At the HSE06 + SOC level, holes in Ba$_2$PdH$_4$ (No. 62) shows a highest power factor over relaxation time (300 K) of 15 ×10¹⁰ W/(m K² s), a highest power factor over relaxation time (600 K) of 25 ×10¹⁰ W/(m K² s) and a highest power factor over relaxation time (900 K) of 29 ×10¹⁰ W/(m K² s).

At the r2SCAN+rVV10 level, CdAs$_2$(100) [I4$_1$22] grown on CsS(101) [Immm] shows a work of separation of 0.559 J/m², a shortest distance across of 2.52 Å and an interface dipole of 2.26 eV.

At the r2SCAN shifted to the HSE06 gap level, Rb$_3$TiF$_8$ (No. 63) shows an onset of direct absorption at 1 per μm of 5.15 eV, a calculated onset above band gap of 0.68 eV, an onset of direct absorption at 10 per μm of 5.61 eV, a direct absorption at 589 nm of 0.00 per μm and an efficiency of an ideal solar cell 0.5 μm thick by direct absorption of 0.0 %.

At the MACE-MPA-0 (machine-learned potential) level, Ta$_6$AlGe (No. 200) shows a lowest optical phonon at the zone centre (negative if imaginary) of 64.43 cm⁻¹.

At the DFT-r2SCAN level, karrooite (MgTi2O5) (Cmcm) shows a band edge's slope at 300 K (conduction edge at a fixed lattice) of -0.08 meV/K, a band edge's zero point shift (conduction edge at a fixed lattice) of -253 meV and a band edge's shift at 300 K (conduction edge at a fixed lattice) of -257 meV.

According to DFT-r2SCAN, Sr$_2$ZnH$_6$ (No. 164) has a volume of 11.4 Å³ per atom.

At the r2SCAN+rVV10 level, amorphous Sb15Te85 (remark: a learned potential made the glass) shows a density of 5.84 g/cm³.

According to DFT-r2SCAN, WPt$_5$ (No. 189) has a plasma frequency of 4.15 eV, a rms Fermi velocity of 3.18 ×10⁵ m/s, a resistivity times mean free path of 10.0 ×10⁻¹⁶ Ω m², a lowest plasma frequency of 3.34 eV, a highest plasma frequency of 4.50 eV and a resistivity times mean free path along best axis of 8.69 ×10⁻¹⁶ Ω m².

At the HSE06, on the structure from r2SCAN, of the electrons alone, at long wavelengths level, Gd2Ni2O7 (Fd-3m) shows a birefringence in HSE06 of 0.000 and a refractive index in HSE06 of 3.025.

At the PBEsol+DMFT level, PdCu$_2$Te$_6$ (No. 162) (+1% biaxial strain in the (0001) plane) shows a largest lasting moment of a d shell in the paramagnet of 0.025 μB, a largest instantaneous moment of a d shell of 0.810 μB and a mass enhancement of the quasiparticles of 1.005.

At the PET-OMat-S (machine-learned potential) level, Pb$_2$Mg$_2$SSe$_3$ (No. 99) (-1.5% biaxial strain in the (110) plane) shows an energy relative to the unstrained cell of 4.507 meV/atom and a mean in-plane stress, positive in tension of -1.987 GPa.

According to r2SCAN+rVV10, Bi$_2$HgF$_{12}$ (No. 2) has an electrons per atom (filled shells, Bi 6s) of 0.9, a band centre from the valence band top (filled shells, Bi 6s) of -8.12 eV, an electrons per atom (filled shells, Bi 6p) of 0.8, a band centre from the valence band top (filled shells, Bi 6p) of -3.45 eV, an electrons per atom (filled shells, Hg 5d) of 9.9 and a band centre from the valence band top (filled shells, Hg 5d) of -3.11 eV.

At the HSE06+D3(BJ) level, indium(II) sulfide (No. 160) (-1.2% biaxial strain in the (0001) plane) shows a calculated band gap of 1.94 eV. Experimentally, unstrained InS (orthorhombic, Pnnm) has a band gap of 2.07 eV (4.2 K).

At the DFT-r2SCAN level, a (111) slab of AgAuSe (No. 11) (remark: perhaps lowered by a distortion) shows a surface energy of 0.30 J/m².

According to DFT-r2SCAN, C14 Laves phase MgZn$_2$ has a width of the hyperbolic range of photon energy of 0.00 eV, a chroma C* of 1, a lightness L* of 91, a redness a* of 0.00, a yellowness b* of -1 and a least plasma energy over polarisations of 5.34 eV.

According to r2SCAN+U+rVV10, CoSbO$_2$Br (No. 11) has a nearest neighbours (Sb–O) of 2.02 Å, a nearest neighbours (Co–O) of 2.09 Å and a nearest neighbours (Co–Br) of 2.55 Å.

According to DFT-r2SCAN, rubidium tetrafluoroaluminate (No. 59) has an electrons per atom (filled shells, Rb 4p) of 6.0, a band centre from the valence band top (filled shells, Rb 4p) of -6.69 eV, an electrons per atom (filled shells, Al 3p) of 0.5, a band centre from the valence band top (filled shells, Al 3p) of -3.46 eV, an electrons per atom (filled shells, F 2p) of 5.7 and a band centre from the valence band top (filled shells, F 2p) of -1.66 eV.

At the DFT-r2SCAN level, Zr$_4$C$_2$Sb (No. 63) shows a mean interband ε2 from 800 to 2500 nm of 30.

According to DFT-r2SCAN, Zr$_2$TiZn$_5$ (No. 139) has a quadrupole coupling size (Ti) of 18.7 MHz and a highest NQR line (Ti) of 4.02 MHz.

According to DFT-r2SCAN, a (001) slab of Ti$_2$Ni$_2$GaSb (No. 122) (terminated by half a layer of Ni, with Ti beneath, from the bulk band edges) has a surface ionization energy of 4.49 eV.

At the r2SCAN+rVV10 level, a (100) slab of Ag$_2$BiIO$_6$ (No. 12) shows a surface ionization energy of 6.18 eV.

At the r2SCAN+rVV10 level, BiSc4Te3 (Cmmm) shows an absorption of a small sphere in water (400 to 700 nm) of 15 μm²/μm³ and an absorption of a small sphere in water (700 to 1350 nm) of 16 μm²/μm³.

At the DFT-r2SCAN level, Ag$_2$AlO(BO$_3$) (No. 4) shows a density of 4.93 g/cm³, an energy above competing phases of 91 meV/atom and a cohesive energy of 5.20 eV/atom.

At the DFT-r2SCAN level, C$_{11}$H$_{12}$N$_4$ (No. 15) shows a r2SCAN gap without the coupling of 3.82 eV.

According to DFT-r2SCAN, Hf$_4$Mn$_2$In$_5$ (No. 10) has an elastic constant (C11) of 148 GPa, an elastic constant (C12) of 62.0 GPa, an elastic constant (C13) of 54.8 GPa, an elastic constant (C22) of 150 GPa, an elastic constant (C23) of 59.9 GPa and an elastic constant (C33) of 179 GPa.

At the r2SCAN+rVV10 level, Cs2Th(SH)2S2 (P-1) shows a volume of 28.1 Å³ per atom.

According to r2SCAN+rVV10 shifted to the HSE06 gap, K$_3$TaSe$_4$ (No. 62) has a refractive index at 589 nm (along a) of 2.29, a refractive index at 589 nm (along b) of 2.32 and a refractive index at 589 nm (along c) of 2.28.

According to DFT-r2SCAN, LiCa$_2$NpO$_6$ (No. 146) has a mean Bader basin volume (Li) of 3.3 Å³, a mean Bader basin volume (Ca) of 12.3 Å³, a mean Bader basin volume (Np) of 13.0 Å³ and a mean Bader basin volume (O) of 15.1 Å³.

According to DFT-HSE06, Na$_4$BaP$_2$ (No. 166) (on the lattice of Na4RaP2) has a calculated band gap of 1.44 eV.

At the DFT-r2SCAN level, AgZnPS4 (Pna21) shows an electron density of states mass of 1.8 m_e, an effective density of conduction states at 300 K of 6.2e+19 per cm³, a distance to the next conduction band of 0.05 eV, a hole mass of 1.2 m_e, a hole density of states mass of 1.2 m_e and an effective density of valence states at 300 K of 3.4e+19 per cm³.

At the DFT-r2SCAN level, Ru2HfAl (P4/mmm) shows a resistivity times mean free path along worst axis of 12.4 ×10⁻¹⁶ Ω m².

According to DFT-r2SCAN, YIrB4 (I4/mmm) has a mean Bader charge (Y) of 1.93 e, a mean Bader charge (Ir) of -0.71 e and a mean Bader charge (B) of -0.31 e.